When a neutral V_Te center in NaSmTe2 (space group R-3m) (Te-rich) is calculated with r2SCAN+rVV10, the formation energy before relaxation is 4.28 eV.
We ran r²SCAN on TiCu4Zn (space group Pmmm) and found that its reflectance dip wavelength is 420 nm and its reflectance at the local minimum of the reflection spectrum is 47 %.
When gallium ferrite (space group R-3) is calculated with r2SCAN+U+rVV10, the theoretical bandgap energy is 2.4 eV. In the lab, FeGaO3 (Pna21) shows a band gap of 2.3 eV (approximate value).
When MgGaVO4 (space group P41) is calculated with r2SCAN+U shifted to the HSE06 gap, the static refractive index n(0) is 1.91, the clamped-ion dielectric permittivity ε(∞) is 3.64, the index of refraction n for 589 nm light is 1.96, the long-wavelength refractive-index anisotropy is 0.049, the birefringence Δn at 589 nm is 0.066 and the Abbe number is 21.
When CaPt2In3 (space group Pn-3m) is calculated with r²SCAN, the mean Bader charge on calcium atoms is 1.36 e, the mean Bader charge on platinum atoms is -1.45 e and the mean Bader charge on indium atoms is 0.51 e.
We ran r²SCAN on CaRuSb (space group P4/nmm) and found that its EFG tensor eigenvalue V_zz for Ca is -0.67 ×10²¹ V/m², its electric field gradient asymmetry η at the calcium nucleus is 0.00, its Ca quadrupolar coupling constant C_Q (absolute value) is 0.663 MHz, its highest Ca NQR frequency is 0.142 MHz, its EFG tensor eigenvalue V_zz for Ru is 0.75 ×10²¹ V/m² and its electric field gradient asymmetry η at the ruthenium nucleus is 0.00.
When La2Rh2Au (space group P4/mbm) is calculated with r²SCAN, the density of states at the Fermi level is 0.62 per eV per atom.
When Tl6SI2Cl2 (space group C2/m) is calculated with r2SCAN+rVV10, the theoretical bandgap energy is 1.7 eV.
When diffusion of interstitial nitrogen in β-gallium(III) oxide (singly positive, unpaired electrons: 2) is calculated with RPA+ on HSE06's orbitals (remark: If the spin changes on the way, to 0 unpaired electrons, the barrier in r2SCAN could be as low as 1.16 eV, or lower if opposite spins part; If the spin changes on the way, to 0 unpaired electrons, the barrier in HSE06 could be as low as 1.17 eV, or lower if opposite spins part; In r2SCAN, in the smaller cell, this record's own spin lies at only 1.11 eV at the highest saddle of the path with 0 unpaired electrons; this method missed its lab check), the migration barrier along [0 1 0] is 1.77 eV.
When a Br_S center in K2ZnSb(SH)S3 (space group P-1) (site 2i at 0.01 0.8 0.29) is calculated with r2SCAN with HSE06 band edges, the no. of unpaired e⁻ (charge +1) is 0.00, the no. of unpaired e⁻ (charge 0) is 1 and the no. of unpaired e⁻ (charge -1) is 0.00.
When Te3Se (space group P4/mmm) is calculated with r2SCAN+rVV10, the mean Bader atomic volume of tellurium is 30.2 Å3 and the mean Bader atomic volume of selenium is 26.9 Å3.
We ran Boltzmann equation in r2SCAN+U on NiAs2O6 (space group P-31m) (temperature: 300) (remark: without scattering by spins) and found that its isotropically averaged lattice contribution to the thermal conductivity at room temperature (DFT+U, r2SCAN functional) is 22.5 W m-1 K-1, its κ_lat along the lowest-conductivity axis (T = 300 K, BTE, r²SCAN+U) is 15.18 W m-1 K-1 and its lattice thermal conductivity anisotropy κ_max/κ_min at room temperature (r2SCAN+U, BTE) is 1.72.
We ran LDA on Ge4SiC3 (space group P-6m2) and found that its theoretical minimum direct energy gap is 0.407 eV.
We ran HSE on diffusion of interstitial bromine in zinc-blende gallium(III) phosphide (space group F-43m) (singly negative) (remark: The lowest form's or the saddle's largest moves, in the smaller cell and then in HSE06, add up to over 0.8 Å, so HSE06's value is less sure) and found that its migration barrier in all three dimensions is 1.02 eV.
When Sn2O(C4O4)·H2O (space group C2/m) is calculated with r2SCAN+rVV10, the formation energy relative to the convex hull is 324 meV per atom, the atomization energy per atom is 5.14 eV per atom, the mass per unit volume is 3.71 g cm⁻³ and the SOC-corrected formation energy is -0.886 eV per atom.
When an Er_V center in aluminium vanadate (space group P-1) (site 2i at 0.2 0.1 0.84, in the growth that favours it most) is calculated with r2SCAN with HSE06 band edges, the formation energy (charge +4, Fermi level at VBM) is 2.51 eV, the formation energy (charge +3, Fermi level at VBM) is 1.94 eV, the formation energy (charge +1, Fermi level at VBM) is 3.59 eV, the formation energy (charge -1, Fermi level at VBM) is 8.12 eV and the formation energy (charge -2, Fermi level at VBM) is 10.83 eV.
When HgPdP2O7 (space group C2/c) is calculated with r²SCAN, the C11 is 102 GPa, the C12 is 31.6 GPa, the C13 is 52.1 GPa, the C22 is 44.4 GPa, the C23 is 49.7 GPa and the C33 is 88.8 GPa.
When Rb2LaCeSe4 (space group P2/m) is calculated with r2SCAN+rVV10, the CBM effective mass is 20.00 mₑ.
We ran SevenNet-l3i5+D3(BJ) (machine-learned potential) on C18H14O2Se2 (space group P-1) and found that its lowest q = 0 optical phonon frequency ν_opt (minus sign if imaginary) is 35.84 cm^-1.
We ran r²SCAN on Ba2CaSn6 (space group P-3m1) and found that its density of states at the Fermi level with spin-orbit coupling is 0.51 per eV per atom.
When YGaCl6 (space group Fm-3m) is calculated with GGA-PBEsol, the ν (Hill average) is 0.300, the longitudinal sound velocity v_l (polycrystalline) is 5.330 km/s, the v_t (polycrystal) is 2.848 km/s and the elastic-constant Debye temperature T_D is 303.5 K.
When L12 Pt3In (space group Pm-3m) is calculated with r²SCAN (remark: without LO-TO splitting), the highest phonon wavenumber at q = 0 (without LO–TO splitting) is 182 cm^-1.
We ran r2SCAN+U on TlMnF6 (space group P-1) and found that its largest atomic magnetic moment is 3.29 Bohr magnetons, its J_s is 0.00 T and its min(E_non-FM) − E_FM is -2 meV per magnetic atom.
We ran r2SCAN+rVV10 on R-3m Ti5Al2C3(0001) on P4/nmm ZrSiS(001) and found that its work of separation per unit area is 2.91 J m-2, its shortest distance across the interface is 2.33 Å and its work function difference (Ti5Al2C3 minus ZrSiS) is -0.04 eV.